Calculated properties

* LaGd3 in No. 194: DFT (r2SCAN) total magnetic moment 24.55 μB per formula unit
* Fe3TiO5 in No. 1: r2SCAN+U total spin moment per formula unit 8.00 μB